Computed values

Task: estimate the PBEsol result for Cu2MnSbS4 (Fmm2) (spins 120° spiral) (remark: doubtful).
Answer: energy relative to the ferromagnetically initialized state 49.22 meV per Mn atom

Q: What does HSE06 give for orthorhombic MnMoAs2 (Pmn2_1, No. 31) (AFM ↑↑↓↓) (remark: doubtful)?
A: The energy relative to the ferromagnetically initialized state is 273.5 meV per Mn atom.